r²SCAN with HSE06 band edges predicts that K_Ba in tetragonal BaAgSeF (P4/nmm) (at the allowed chemical potentials that minimize its formation energy) has a formation energy with Fermi level at valence band top (charge 0) of 0.57 eV and a formation energy with Fermi level at valence band top (charge -1) of 0.64 eV.